Simulation summary

- LiCu2UCl8 (space group P-1): r²SCAN+U average volume per atom 25.1 A^3/atom
- tetragonal PuRa2S6 (space group P42/nmc, no. 137): HSE06 calculated min. direct gap 1.55 eV
- pyrite-type silicon diphosphide (space group Pa-3, no. 205): r2SCAN intrinsic resistivity at 300 K 21.0 μΩ·cm
- monoclinic NpPdBr6 (space group C2/m, no. 12): r²SCAN+rVV10 electron occupation of the 4d subshell per palladium atom 8.9, barycentre of the filled part of the Pd 4d band referenced to the valence band edge Ev -1.87 eV, electron occupation of the 6d subshell per neptunium atom 2.2, electron occupation of the 5f subshell per neptunium atom 3.9, barycentre of the filled part of the Np 5f band referenced to the valence band edge Ev -0.74 eV, electron occupation of the 4p subshell per bromine atom 5.2
- orthorhombic FeNbHf (space group Imma, no. 74): PBEsol average volume per atom 16.2 A^3/atom
- monoclinic ordered Zr0.5Ti0.5O2 (space group P2/c, no. 13), missing O atom, 4g site at (0.24, 0.08, 0.59): r²SCAN with HSE06 band edges (remark: further charges may be stable) (2+/1+) charge transition level above the VBM 3.68 eV, (2+/1+) charge transition level below the CBM 1.07 eV, (1+/0) charge transition level above the VBM 4.00 eV, (1+/0) charge transition level below the CBM 0.74 eV
- PdAu2Ga4 (space group C2/m): r2SCAN electron occupation of the 4p subshell per gallium atom 2.0, barycentre of the filled part of the Ga 4p band referenced to the Fermi energy -3.76 eV
- CrWB8 (space group P2/m), 1 + 1 superlattice: r²SCAN+rVV10 density of states N(E) averaged over approximately EF ± 0.4 eV 0.117 states/eV per atom
- rhombohedral Zn4KAsP2 (space group R-3m, no. 166): r2SCAN mass-specific isochoric heat capacity at 298 K 0.427 kJ/(kg K)
- Co4ZnAl5 (space group P4/mmm), (110) surface, 8.0 Å film: vdW-DF density of states N(E) averaged over approximately EF ± 0.2 eV 0.636 states/eV per atom
- hexagonal Cu2Pt3Sr (space group P6/mmm, no. 191): r2SCAN calculated band gap 0.00 eV
- rhombohedral BiPd4Mg3 (space group R-3m, no. 166): r2SCAN enthalpy of formation -0.58 eV atom⁻¹